DFT results

CuSn4 (P4/nbm); PBEsol+D3(BJ) (remark: doubtful: it includes the strain energy of another functional's geometry); enthalpy of formation -0.06 eV atom⁻¹